DFT results

At the r2SCAN level, orthorhombic ordered Ba₀.₅Ca₀.₅ZrO₃ [Imm2, orthorhombic] shows a density of 5.42 g/cm³.

According to r2SCAN, YGaMoO6 [P-6c2] has a density of 5.30 g/cm³, an energy above competing phases of 114 meV/atom and a cohesive energy of 5.85 eV/atom.

At the r2SCAN+rVV10 level, amorphous In₀.₅Ga₀.₃Ge₀.₂O₁.₆ (remark: a learned potential made the glass) shows a density of 5.97 g/cm³.

At the r2SCAN+rVV10 level, TaOF2 [P4/mmm] shows a density of 6.08 g/cm³, an energy above competing phases of 260 meV/atom, a cohesive energy of 6.22 eV/atom and a states at Fermi level of 0.33 per eV per atom.

At the r2SCAN level, Ta2PtSn3 [P-3m1] shows a density of 10.45 g/cm³, an energy above competing phases of 87 meV/atom, a cohesive energy of 5.43 eV/atom and a states at Fermi level of 0.36 per eV per atom.

At the r2SCAN+rVV10 level, BaSrBiI [R3m] shows a density of 5.40 g/cm³, an energy above competing phases of 11 meV/atom and a cohesive energy of 3.56 eV/atom.

According to r2SCAN0, orthorhombic Ba₇Ca₈SnO₁₆ [Pmc2₁, orthorhombic] has a density of 4.93 g/cm³ and an energy above competing phases of 118 meV/atom.

According to r2SCAN, cubic Rb₂PdH₆ [Fm3̄m, cubic] has a density of 3.037 g/cm³, a mean distance to the nearest neighbour of 1.946 Å, a lattice constant a of 8.526 Å and a mean distance from the Rb site to its 12 nearest neighbours of 3.056 Å.